1. tetragonal intermetallic CaMg4Ag5 (space group No. 123): r2SCAN meta-GGA (remark: metallic, and in good metals electrons carry most of the heat) Pugh's ductility index (B/G) 2.55, speed of sound (longitudinal) 4.04 km s⁻¹, transverse acoustic velocity 2.05 km s⁻¹, average acoustic velocity 2.30 km s⁻¹, Θ_D 255 K, κ_min 0.63 W/m-K
2. monoclinic intermetallic TiPt2Zn3 (space group No. 12): r2SCAN meta-GGA (remark: metallic, and in good metals electrons carry most of the heat) Pugh's ductility index (B/G) 2.76, speed of sound (longitudinal) 4.50 km s⁻¹, transverse acoustic velocity 2.23 km s⁻¹, average acoustic velocity 2.50 km s⁻¹, Θ_D 305 K, κ_min 0.84 W/m-K
3. hexagonal intermetallic La3Mg3Pd2In (space group No. 189): r2SCAN meta-GGA (remark: metallic, and in good metals electrons carry most of the heat) Pugh's ductility index (B/G) 2.37, speed of sound (longitudinal) 3.86 km s⁻¹, transverse acoustic velocity 2.01 km s⁻¹, average acoustic velocity 2.25 km s⁻¹, Θ_D 228 K, κ_min 0.51 W/m-K
4. monoclinic strontium silver silicide (Sr2AgSi2) (space group No. 12): r2SCAN meta-GGA (remark: metallic, and in good metals electrons carry most of the heat) Pugh's ductility index (B/G) 1.64, speed of sound (longitudinal) 4.35 km s⁻¹, transverse acoustic velocity 2.53 km s⁻¹, average acoustic velocity 2.80 km s⁻¹, Θ_D 281 K, κ_min 0.59 W/m-K
5. Pb2ZrTiO6 (space group P4mm): r2SCAN meta-GGA Pugh's ductility index (B/G) 2.30, speed of sound (longitudinal) 4.67 km s⁻¹, transverse acoustic velocity 2.45 km s⁻¹, average acoustic velocity 2.74 km s⁻¹, Θ_D 340 K, κ_min 0.93 W/m-K
6. orthorhombic intermetallic ZrGa2 (space group No. 74): r2SCAN meta-GGA (remark: metallic, and in good metals electrons carry most of the heat) Pugh's ductility index (B/G) 1.56, speed of sound (longitudinal) 5.49 km s⁻¹, transverse acoustic velocity 3.23 km s⁻¹, average acoustic velocity 3.58 km s⁻¹, Θ_D 411 K, κ_min 0.99 W/m-K
7. Co3Si (space group P63/mmc): r2SCAN meta-GGA (remark: metallic, and in good metals electrons carry most of the heat) Pugh's ductility index (B/G) 2.77, speed of sound (longitudinal) 6.32 km s⁻¹, transverse acoustic velocity 3.12 km s⁻¹, average acoustic velocity 3.50 km s⁻¹, Θ_D 475 K, κ_min 1.4 W/m-K
8. SrAuGa2Al (space group Imm2): r2SCAN meta-GGA (remark: metallic, and in good metals electrons carry most of the heat) Pugh's ductility index (B/G) 1.85, speed of sound (longitudinal) 4.15 km s⁻¹, transverse acoustic velocity 2.32 km s⁻¹, average acoustic velocity 2.59 km s⁻¹, Θ_D 279 K, κ_min 0.64 W/m-K
9. MgCoCr4O8 (space group I-4m2): r2SCAN+U Pugh's ductility index (B/G) 2.52, speed of sound (longitudinal) 7.84 km s⁻¹, transverse acoustic velocity 3.99 km s⁻¹, average acoustic velocity 4.48 km s⁻¹, Θ_D 611 K, κ_min 1.9 W/m-K
10. monoclinic scandium nickel silicide (Sc3NiSi3) (space group No. 12): r2SCAN meta-GGA (remark: metallic, and in good metals electrons carry most of the heat) Pugh's ductility index (B/G) 1.53, speed of sound (longitudinal) 7.49 km s⁻¹, transverse acoustic velocity 4.42 km s⁻¹, average acoustic velocity 4.90 km s⁻¹, Θ_D 571 K, κ_min 1.4 W/m-K
11. triclinic intermetallic Ni13Al2 (space group No. 2): r2SCAN meta-GGA (remark: metallic, and in good metals electrons carry most of the heat) Pugh's ductility index (B/G) 2.11, speed of sound (longitudinal) 6.29 km s⁻¹, transverse acoustic velocity 3.39 km s⁻¹, average acoustic velocity 3.78 km s⁻¹, Θ_D 510 K, κ_min 1.5 W/m-K
12. Mg2CuAl (space group P63/mmc): r2SCAN meta-GGA (remark: metallic, and in good metals electrons carry most of the heat) Pugh's ductility index (B/G) 1.52, speed of sound (longitudinal) 6.19 km s⁻¹, transverse acoustic velocity 3.66 km s⁻¹, average acoustic velocity 4.06 km s⁻¹, Θ_D 467 K, κ_min 1.1 W/m-K
13. tetragonal intermetallic VCrMn2 (space group No. 123): r2SCAN meta-GGA (remark: metallic, and in good metals electrons carry most of the heat) Pugh's ductility index (B/G) 1.12, speed of sound (longitudinal) 5.72 km s⁻¹, transverse acoustic velocity 3.65 km s⁻¹, average acoustic velocity 4.01 km s⁻¹, Θ_D 497 K, κ_min 1.3 W/m-K
14. Ti2P (space group I4/mmm): r2SCAN meta-GGA (remark: metallic, and in good metals electrons carry most of the heat) Pugh's ductility index (B/G) 1.87, speed of sound (longitudinal) 7.55 km s⁻¹, transverse acoustic velocity 4.22 km s⁻¹, average acoustic velocity 4.70 km s⁻¹, Θ_D 571 K, κ_min 1.5 W/m-K
15. CaLaCrWO6 (space group Pc): r2SCAN+U Pugh's ductility index (B/G) 2.64, speed of sound (longitudinal) 6.32 km s⁻¹, transverse acoustic velocity 3.17 km s⁻¹, average acoustic velocity 3.56 km s⁻¹, Θ_D 462 K, κ_min 1.3 W/m-K
16. trigonal silver manganese iridium oxide (AgMnIrO6) (space group No. 163): r2SCAN meta-GGA (remark: metallic, and in good metals electrons carry most of the heat) Pugh's ductility index (B/G) 3.11, speed of sound (longitudinal) 4.57 km s⁻¹, transverse acoustic velocity 2.17 km s⁻¹, average acoustic velocity 2.44 km s⁻¹, Θ_D 323 K, κ_min 0.98 W/m-K
17. monoclinic titanium tetrafluoride (TiF4) (space group No. 14): r2SCAN+rVV10 Pugh's ductility index (B/G) 1.29, speed of sound (longitudinal) 4.13 km s⁻¹, transverse acoustic velocity 2.55 km s⁻¹, average acoustic velocity 2.81 km s⁻¹, Θ_D 363 K, κ_min 0.97 W/m-K
18. monoclinic yttrium copper silicide (Y3Cu2Si4) (space group No. 12): r2SCAN meta-GGA (remark: metallic, and in good metals electrons carry most of the heat) Pugh's ductility index (B/G) 1.43, speed of sound (longitudinal) 6.36 km s⁻¹, transverse acoustic velocity 3.82 km s⁻¹, average acoustic velocity 4.23 km s⁻¹, Θ_D 474 K, κ_min 1.1 W/m-K
19. monoclinic yttrium iodide (Y2I3) (space group No. 12): r2SCAN+rVV10 Pugh's ductility index (B/G) 1.66, speed of sound (longitudinal) 2.48 km s⁻¹, transverse acoustic velocity 1.43 km s⁻¹, average acoustic velocity 1.59 km s⁻¹, Θ_D 140 K, κ_min 0.26 W/m-K
20. tetragonal intermetallic Zr5IrCu4 (space group No. 123): r2SCAN meta-GGA (remark: metallic, and in good metals electrons carry most of the heat) Pugh's ductility index (B/G) 3.64, speed of sound (longitudinal) 4.67 km s⁻¹, transverse acoustic velocity 2.09 km s⁻¹, average acoustic velocity 2.36 km s⁻¹, Θ_D 271 K, κ_min 0.73 W/m-K
21. Sc2MgRu (space group P4/mmm): r2SCAN meta-GGA (remark: metallic, and in good metals electrons carry most of the heat) Pugh's ductility index (B/G) 1.74, speed of sound (longitudinal) 5.42 km s⁻¹, transverse acoustic velocity 3.09 km s⁻¹, average acoustic velocity 3.44 km s⁻¹, Θ_D 375 K, κ_min 0.87 W/m-K
22. orthorhombic intermetallic NiRh6Al5 (space group No. 65): r2SCAN meta-GGA (remark: metallic, and in good metals electrons carry most of the heat) Pugh's ductility index (B/G) 1.89, speed of sound (longitudinal) 6.53 km s⁻¹, transverse acoustic velocity 3.64 km s⁻¹, average acoustic velocity 4.05 km s⁻¹, Θ_D 512 K, κ_min 1.4 W/m-K
23. orthorhombic intermetallic Mg5Ag6In (space group No. 71): r2SCAN meta-GGA (remark: metallic, and in good metals electrons carry most of the heat) Pugh's ductility index (B/G) 2.35, speed of sound (longitudinal) 4.15 km s⁻¹, transverse acoustic velocity 2.16 km s⁻¹, average acoustic velocity 2.42 km s⁻¹, Θ_D 273 K, κ_min 0.68 W/m-K
24. MgNb2Pd9 (space group P4/mmm): r2SCAN meta-GGA (remark: metallic, and in good metals electrons carry most of the heat) Pugh's ductility index (B/G) 2.17, speed of sound (longitudinal) 5.29 km s⁻¹, transverse acoustic velocity 2.83 km s⁻¹, average acoustic velocity 3.16 km s⁻¹, Θ_D 379 K, κ_min 0.99 W/m-K
25. V6Mo (space group C2/m): r2SCAN meta-GGA (remark: metallic, and in good metals electrons carry most of the heat) Pugh's ductility index (B/G) 3.43, speed of sound (longitudinal) 5.57 km s⁻¹, transverse acoustic velocity 2.55 km s⁻¹, average acoustic velocity 2.88 km s⁻¹, Θ_D 358 K, κ_min 1.0 W/m-K
26. monoclinic calcium aluminum phosphide (Ca3Al2P4) (space group No. 15): r2SCAN meta-GGA Pugh's ductility index (B/G) 1.58, speed of sound (longitudinal) 6.82 km s⁻¹, transverse acoustic velocity 4.00 km s⁻¹, average acoustic velocity 4.43 km s⁻¹, Θ_D 469 K, κ_min 1.0 W/m-K
27. triclinic CuSO4·5H2O (space group No. 2): r2SCAN+rVV10 Pugh's ductility index (B/G) 2.47, speed of sound (longitudinal) 5.04 km s⁻¹, transverse acoustic velocity 2.59 km s⁻¹, average acoustic velocity 2.90 km s⁻¹, Θ_D 427 K, κ_min 1.4 W/m-K
28. tetragonal intermetallic Sc4Pt5Cu (space group No. 123): r2SCAN meta-GGA (remark: metallic, and in good metals electrons carry most of the heat) Pugh's ductility index (B/G) 2.86, speed of sound (longitudinal) 4.40 km s⁻¹, transverse acoustic velocity 2.15 km s⁻¹, average acoustic velocity 2.42 km s⁻¹, Θ_D 281 K, κ_min 0.74 W/m-K
29. Ca2PdCu3P4 (space group P-4m2): r2SCAN meta-GGA (remark: metallic, and in good metals electrons carry most of the heat) Pugh's ductility index (B/G) 2.71, speed of sound (longitudinal) 5.49 km s⁻¹, transverse acoustic velocity 2.73 km s⁻¹, average acoustic velocity 3.06 km s⁻¹, Θ_D 361 K, κ_min 0.96 W/m-K
30. gadolinium aluminate perovskite: r2SCAN meta-GGA Pugh's ductility index (B/G) 1.66, speed of sound (longitudinal) 7.02 km s⁻¹, transverse acoustic velocity 4.06 km s⁻¹, average acoustic velocity 4.51 km s⁻¹, Θ_D 616 K, κ_min 1.8 W/m-K [measured: longitudinal speed of sound = 6.75 km/s (perovskite structure, polycrystal), transverse speed of sound = 4.01 km/s (perovskite structure, polycrystal)]
31. CaSb2F8 (space group C2/m): r2SCAN+rVV10 Pugh's ductility index (B/G) 2.43, speed of sound (longitudinal) 3.48 km s⁻¹, transverse acoustic velocity 1.80 km s⁻¹, average acoustic velocity 2.01 km s⁻¹, Θ_D 240 K, κ_min 0.63 W/m-K
32. monoclinic lanthanum gold arsenide (La2Au2As3) (space group No. 12): r2SCAN meta-GGA (remark: metallic, and in good metals electrons carry most of the heat) Pugh's ductility index (B/G) 2.10, speed of sound (longitudinal) 3.75 km s⁻¹, transverse acoustic velocity 2.02 km s⁻¹, average acoustic velocity 2.26 km s⁻¹, Θ_D 232 K, κ_min 0.52 W/m-K